Simulation summary

| formula | symmetry | functional | spin magnetisation [T] |
|---|---|---|---|
| Ti5Fe4Ga | P4/mmm | r2SCAN+SOC | 0.15 |
| CaCoNi | Imma | r2SCAN+SOC | 0.44 |
| FeCoPd4 | P4/mmm | r2SCAN+SOC | 0.90 |
| VNiPt4 | Cmmm | r2SCAN+SOC | 0.14 |
| ZrCo5B2 | Immm | r2SCAN+SOC | 0.83 |
| VNiRuPt | Pmmm | r2SCAN+SOC | 0.15 |
| MnFe3Co4 | P4/mmm | r2SCAN+SOC | 2.39 |
| TlMnF4 | C2/c | r2SCAN+SOC | 0.51 |
| CuVP2S6 | P1 | r2SCAN+SOC | 0.12 |
| Ti2MnFe | P4/mmm | r2SCAN+SOC | 0.15 |
| Mn2FeSi | I4/mmm | r2SCAN+SOC | 0.31 |
| YScNi10 | Pmmm | r2SCAN+SOC | 0.27 |